First-principles data

1. amorphous (TiO₂)₀.₈₅₁(Nb₂O₅)₀.₁₁₅(Bi₂O₃)₀.₀₃₄: r2SCAN+rVV10 (remark: a learned potential made the glass) optical dielectric constant 5.41, total static dielectric constant 29.8